Simulation summary

Crystal  Symmetry  Theory  Remark  Result
Na<sub>3</sub>Sm<sub>4</sub>BiRh<sub>5</sub>Ta<sub>3</sub>O<sub>24</sub>  No. 11  r²SCAN  4f moments left out  total spin moment per formula unit 0.00 μB
VZnGa  No. 194  r²SCAN  another spin order may be lower  magnetic moment 1.64 μB/formula unit
Pb2O3  R-3  r2SCANh  -  net magnetic moment 0.00 μB per formula unit
LaNi<sub>2</sub>GeP  No. 107  r2SCAN+rVV10  -  magnetic moment 0.00 μB/formula unit
TbNiPdP2  I-4m2  r²SCAN  4f moments left out  total spin moment 0.00 μB per formula unit
Hf<sub>4</sub>Fe<sub>5</sub>Co<sub>2</sub>Ni  No. 3  r²SCAN  -  net magnetic moment 11.74 μB per formula unit
LiMoS<sub>2</sub>  No. 2  r²SCAN  -  net moment per formula unit 0.00 μB
MgNi2Si2  I4/mmm  r²SCAN  -  net moment 0.00 μB/formula unit
VBrCl  No. 8  PBE0  -  net magnetic moment 0.00 μB/formula unit
BaRh  No. 63  r2SCAN+rVV10  -  magnetic moment 0.00 μB per formula unit
Fe<sub>4</sub>IrPdSi<sub>2</sub>  No. 115  GGA-PBEsol  another spin order may be lower  total spin moment per formula unit 9.54 μB
CaMgGe  P4/nmm  r2SCAN+rVV10  -  magnetic moment 0.00 μB/formula unit
AgNbO<sub>3</sub>  No. 221  r²SCAN  -  net moment 0.00 μB/formula unit
CoMn  No. 221  HSE  -  total spin moment per formula unit 5.72 μB
Ti<sub>2</sub>Re<sub>3</sub>Cu<sub>2</sub>  No. 139  r²SCAN  -  net moment per formula unit 0.00 μB
Tl<sub>2</sub>MnFe<sub>2</sub>S<sub>5</sub>  No. 44  r²SCAN  -  total magnetic moment 0.00 μB per formula unit
CrPt<sub>6</sub>Ge  No. 121  GGA-PBE  -  total magnetic moment per formula unit 3.13 μ_B
MgIrIn<sub>2</sub>  No. 63  r²SCAN  -  total magnetic moment per formula unit 0.00 μ_B
NbNiB<sub>2</sub>  No. 62  GGA-PBE  -  net moment 0.00 μB/formula unit
TiOsFeAl  F-43m  GGA-PBEsol  another spin order may be lower  total magnetic moment per formula unit 0.82 μB
Li<sub>5</sub>Mn<sub>2</sub>AgP<sub>4</sub>  No. 82  r²SCAN  -  magnetic moment 8.00 μB/formula unit
NpPd<sub>3</sub>  No. 221  GGA-PBE  -  net moment per formula unit 0.00 μB
Pt<sub>2</sub>CoSi  No. 69  r²SCAN  -  net magnetic moment 0.00 μB/formula unit
ScVGe  No. 139  r²SCAN  -  magnetic moment 0.00 μB/formula unit
Sr<sub>2</sub>LuTaS<sub>6</sub>  No. 14  HSE  -  total spin moment 0.00 μB per formula unit
FeNiCo<sub>16</sub>  No. 12  HISS  another spin order may be lower  net magnetic moment 34.13 μB per formula unit
Li3TaS4  Pmn21  r2SCAN+rVV10  -  total spin moment per formula unit 0.00 μB
Yb<sub>5</sub>As<sub>2</sub>Te  No. 140  GGA-PBE  -  net moment 0.00 μB/formula unit
WS2  Pma2  GGA-PBE  -  total spin moment per formula unit 0.00 μB
CsLaFeS<sub>3</sub>  No. 11  r2SCAN+rVV10  -  magnetic moment 0.00 μB/formula unit
FeZn2Cu  P4/mmm  r2SCAN+rVV10  other calculations of this phase find no net moment  net moment 2.62 μB/formula unit
InRuO4  P21212  r²SCAN  -  magnetic moment per formula unit 0.00 μB